Calculated properties

Crystal, Space group, Functional, Remark, Calculated least direct gap [eV], Calculated band gap with spin-orbit coupling [eV], Calculated least direct gap with spin-orbit coupling [eV]
Sm3WO6(BO3), "P6_3, #173", r2SCAN meta-GGA, 4f levels left out, 3.85, 3.76, 3.78